Simulation summary

formula	space group	system	method	remark	result
Y-Sc-Ti-Pt compound YSc<sub>2</sub>Ti<sub>3</sub>Pt<sub>3</sub>	Amm2	-	PBEsol	-	near-Fermi-level density of states (DOS, window half-width ≈ 0.4 eV) 1.000 states/eV per atom; energy of mixing ΔE<sub>mix</sub> (reference states: ScTiPt and YTiPt, both in space group P-62m) 4.384 meV/atom
Ag3SiTe4	I-42m	-	PBEsol	-	near-Fermi-level density of states (DOS, window half-width ≈ 0.4 eV) 0.468 states/eV per atom
aluminum diboride (AlB<sub>2</sub>)	P6/mmm	-	r2SCAN	-	near-Fermi-level density of states (DOS, window half-width ≈ 0.4 eV) 0.117 states/eV per atom; direction-averaged Drude plasma frequency 9.149 eV; ω<sub>p</sub> (basal plane) 8.387 eV; Drude ħω_p (c-axis component) 10.51 eV; ⟨ρλ⟩ (orientational average) 9.233 10⁻¹⁶ Ω m²; resistivity–mean free path product in the basal plane 11.31 10⁻¹⁶ Ω m²
Cu<sub>3</sub>Au<sub>3</sub>Ti<sub>2</sub>ZrHf<sub>3</sub>	Cmm2	under uniaxial strain of +2.4% in the [001] direction	HISS	-	near-Fermi-level density of states (DOS, window half-width ≈ 0.4 eV) 0.411 states/eV per atom; strain-induced change in total energy 4.055 meV/atom; stress along the uniaxial loading direction (positive for tension) 2.864 GPa
Sc<sub>3</sub>C<sub>2</sub> (scandium carbide)	P-3m1	nitrogen substituting for carbon (N<sub>C</sub>), 1 out of 14	PBEsol	-	near-Fermi-level density of states (DOS, window half-width ≈ 0.4 eV) 0.476 states/eV per atom
Cu<sub>3</sub>WMo<sub>2</sub>Ti<sub>3</sub>Hf<sub>3</sub>	Imm2	-	PBEsol	-	near-Fermi-level density of states (DOS, window half-width ≈ 0.4 eV) 0.737 states/eV per atom; Hill shear modulus 63.16 GPa; Hill Young's modulus E<sub>H</sub> 168.1 GPa; max. Γ phonon freq. (computed cell) 250.1 cm-1; energy of mixing ΔE<sub>mix</sub> (reference states: HfTiMoCu and HfTiWCu, both in space group F-43m) -0.925 meV/atom; ν (Hill average) 0.331
Ta<sub>2</sub>CoIrGe<sub>2</sub> (tantalum cobalt iridium germanide)	Pmc2<sub>1</sub>	biaxially strained by +1.2% in the (100) plane	r2SCAN	doubtful: the average over energy may be far from the value at the Fermi level itself, and can even change the other way	near-Fermi-level density of states (DOS, window half-width ≈ 0.4 eV) 0.381 states/eV per atom
RuIr	P-6m2	Ni substituting for Ir (next to 12 Ir), 6.25% Ni	HSE06	-	near-Fermi-level density of states (DOS, window half-width ≈ 0.4 eV) 0.731 states/eV per atom